Ni₄Al₃Ge in R3, #146, (101̄1) surface plane, NiAl-terminated, with NiAl and NiAl beneath by DFT-r2SCAN → WF 4.36 eV
TaNbCrRu in P4mm, #99, (110) surface plane, slab thickness = 4.4 Å by DFT-HSE06 → WF 4.43 eV
Sc₂Ta₂W₃Re₂ in P3̄m1, #164, (101̄2) surface plane by r2SCAN+rVV10 → WF 3.76 eV
Pd6NiIn5 in Immm, (001) surface, 12.9 Å film by BEEF-vdW → WF 4.54 eV
Ti₅Sn₃O in P6₃/mcm, #193, (0001) surface plane by DFT-r2SCAN → WF 3.41 eV
B2 MnNi in Pm3̄m, #221, (210) surface plane by DFT-r2SCAN → WF 4.16 eV
BaSrAs₆ in Cm, #8, (100) surface plane, terminated by a half layer of As, with 2 As and Ba beneath by r2SCAN+rVV10 → WF 4.06 eV
HfTaFe₄ in F4̄3m, #216, (110) surface plane, terminated by a half layer of Fe, with HfTaFe₂ beneath by DFT-r2SCAN → WF 4.05 eV
Mn₂Ga₂Sn in P3̄m1, #164, (0001) surface plane, slab thickness = 14.9 Å by vdW-DF-C09 → WF 4.51 eV
KPtGa₂ in P2₁/c, #14, (001) surface plane by r2SCAN+rVV10 → WF 3.06 eV
Cu, (110) surface plane, terminated by a half layer of Cu, with Cu beneath by DFT-r2SCAN → WF 4.50 eV; vs experimental value: work function = 4.5 eV (single crystal, (110) face, angle-resolved photoemission)
Ti4Fe2As3 in Amm2, (010) surface, 22.1 Å film by r2SCAN+rVV10 (remark: doubtful) → WF 3.90 eV
HfZrBiSb, (112̄0) slab, ca. 10 Å thick, outermost bismuth exchanged for lead by DFT-PBEsol → WF 4.01 eV
PdAgF₄ in P2₁/c, #14, (001) surface plane, slab thickness = 8.4 Å by WC (remark: doubtful) → WF 6.72 eV
Ir6Al2B in Fm-3m, (111) surface, 13.6 Å film by DFT-r2SCAN → WF 5.37 eV
ZrGaAl2 in P4/mmm, (212) surface by DFT-r2SCAN → WF 4.15 eV
VW₄Mo₄ in Fmmm, #69, (133) surface plane by DFT-r2SCAN → WF 4.67 eV
Cr3Si-type Ti₃Pt, (211) surface plane by DFT-r2SCAN → WF 3.86 eV
ZrNbC₂ in P6₃/mmc, #194, (101̄0) surface plane by DFT-r2SCAN → WF 3.56 eV
CoFe₂Se₄ in C2/m, #12, (201̄) surface plane, Se-terminated, with Se and Fe beneath by DFT-r2SCAN → WF 5.10 eV
Sc₂Au₃In in P3̄m1, #164, (101̄0) surface plane, slab thickness = 12.3 Å by DFT-HSE06 → WF 3.98 eV
SrAgZn in Imm2, #44, (110) surface plane, Sr-terminated, with Ag beneath by DFT-r2SCAN → WF 2.46 eV
UNi2B2C in I4/mmm, (001) surface, ending in UC over B by DFT-r2SCAN → WF 3.23 eV
TbAl4 in Imma, (121) surface by DFT-r2SCAN → WF 4.08 eV
UMn₂Si₂ in I4/mmm, #139, (101) surface plane, Mn-terminated, with Si beneath by DFT-r2SCAN → WF 4.14 eV
ThFe₂SiC in Cmcm, #63, (131) surface plane by r2SCAN+rVV10 → WF 3.62 eV
MnCoSn₄, (100) slab, thickness t ≈ 10 Å by DFT-PBEsol → WF 4.31 eV
W₂As₃ in C2/m, #12, (100) surface plane, As-terminated, with As, As and W beneath by DFT-r2SCAN → WF 5.22 eV
Pt₂Ga₃Ge in Pn3̄m, #224, (211) surface plane by DFT-r2SCAN → WF 4.52 eV
MgTi₄N₅ in Immm, #71, (010) surface plane, MgTi₄N₅-terminated, with MgTi₄N₅ beneath by DFT-r2SCAN → WF 2.75 eV
Cd₂Sn₂Sb₃P in C2, #5, (001) surface plane, terminated by a half layer of Cd, with Sb beneath by r2SCAN+rVV10 → WF 4.47 eV
Y₃Ru₂Zn in P4/mmm, #123, (110) surface plane, slab thickness = 7.2 Å by DFT (LDA) → WF 3.37 eV